First-principles data

Crystal & Symmetry & Functional & Remark & Result \\
\hline
K$_2$TeCl$_4$ & I4/mmm, #139 & PET-MAD-S 1.6 (machine-learned potential) & - & unit cell volume 436.9 Å³; number of formula units Z 2; volume per atom 31.20 Å³ \\
antiperovskite AlLu$_3$C & - & SCAN & - & unit cell volume (5 atoms) 103.9 Å³ \\
Rh$_4$YCa & F$\bar{4}$3m, #216 & r²SCAN & - & unit cell volume (24 atoms) 421.2 Å³ \\
Ba2ZnS3 & P-6 & SevenNet-0 (machine-learned potential) & - & unit cell volume 226.1 Å³; number of atoms in the cell 6 \\
orthorhombic dicobalt phosphide & - & PET-OMat-S (machine-learned potential) & - & unit cell volume (Z = 4) 128.5 Å³; volume per atom 10.71 Å³ \\
CdCuPdLa & R3m, #160 & HISS+SOC & - & unit cell volume (hexagonal axes) 264.3 Å³; number of atoms in the cell 12; volume per atom 22.03 Å³ \\
Cu2AuAsSe4 & I-42m & r²SCAN & - & unit cell volume (Z = 2) 361.8 Å³; volume per atom 22.62 Å³ \\
MoTa & Imma, #74 & r²SCAN & - & unit cell volume (Z = 4) 133.5 Å³ \\
B2 AgMg & Pm$\bar{3}$m, #221 & PBE & - & unit cell volume 37.05 Å³; number of atoms in the cell 2; volume per atom 18.53 Å³ \\
CdAg$_2$Se$_4$ & I4$_1$/a, #88 & r²SCAN & doubtful: the cell's symmetry or starting geometry may have kept it from a lower structure & unit cell volume 647.9 Å³; number of formula units Z 4; volume per atom 23.14 Å³ \\
CdSnO$_2$ & P4mm, #99 & rev-vdW-DF2 & - & unit cell volume 225.6 Å³; number of atoms in the cell 12; volume per atom 18.80 Å³ \\
CrTi$_3$C$_4$ & Pm$\bar{3}$m, #221 & r²SCAN & - & unit cell volume (Z = 1) 78.56 Å³ \\
Pt$_2$KAs$_2$ & P2$_1$/m, #11 & r²SCAN & - & unit cell volume (10 atoms) 203.3 Å³ \\
InCo$_8$Fe$_7$ & Pm$\bar{3}$m, #221 & r²SCAN & - & unit cell volume 189.9 Å³; number of formula units Z 1 \\
Sc$_2$O & P6$_3$mc, #186 & BEEF-vdW & - & unit cell volume (6 atoms) 94.52 Å³ \\
V$_2$MnMgO$_6$ & C2/c, #15 & r2SCAN+U & - & unit cell volume 460.8 Å³; number of atoms in the cell 40; volume per atom 11.52 Å³ \\
PtMgLi & F$\bar{4}$3m, #216 & PBE & - & unit cell volume (12 atoms) 230.4 Å³ \\
ZrAu$_2$Cl$_6$ & P$\bar{3}$m1, #164 & r²SCAN & - & unit cell volume 318.4 Å³; number of atoms in the cell 9 \\
ZnNa$_2$S$_2$ & Ibam, #72 & r2SCANh & - & unit cell volume 417.4 Å³; number of atoms in the cell 20 \\
HgZnS2 & Pna21 & r2SCAN+rVV10 & - & unit cell volume 355.0 Å³; number of atoms in the cell 16; volume per atom 22.19 Å³ \\
BiCaBa & P6$_3$/mmc, #194 & r²SCAN & - & unit cell volume (Z = 2) 216.8 Å³ \\
CaPdO3 & P63mc & SevenNet-0 (machine-learned potential) & - & unit cell volume 137.8 Å³; number of atoms in the cell 10 \\
CuV$_2$C & R$\bar{3}$m, #166 & r²SCAN & - & unit cell volume (hexagonal axes) 135.9 Å³; number of atoms in the cell 12 \\
RuAl2B6 & R-3m & PBE & - & unit cell volume (hexagonal axes, 27 atoms) 232.4 Å³ \\
K2TlVO4 & I-42m & r2SCAN+rVV10 & - & unit cell volume 318.6 Å³; number of atoms in the cell 16; volume per atom 19.91 Å³ \\
NbTiAlC & P-3m1 & PBEsol & - & unit cell volume (8 atoms) 111.8 Å³; volume per atom 13.98 Å³ \\
Pb$_3$Na & Pm$\bar{3}$m, #221 & PBEsol & - & unit cell volume (Z = 1) 114.1 Å³ \\
InCaTlSe$_3$ & Cmcm, #63 & r2SCAN+rVV10 & - & unit cell volume 697.2 Å³; number of formula units Z 4; volume per atom 29.05 Å³ \\
RbEuF3 & R-3c & r²SCAN & - & unit cell volume (hexagonal axes) 613.2 Å³; number of atoms in the cell 30; volume per atom 20.44 Å³ \\
sodium trifluoroberyllate (NaBeF$_3$) & P2$_1$3, #198 & r²SCAN & - & unit cell volume (20 atoms) 252.0 Å³; volume per atom 12.60 Å³ \\
MoCuF$_5$ & P$\bar{1}$, #2 & r2SCAN+U & - & unit cell volume 373.8 Å³; number of atoms in the cell 28 \\
TlSeS & C2, #5 & r2SCAN+rVV10 & - & unit cell volume (Z = 4) 321.8 Å³ \\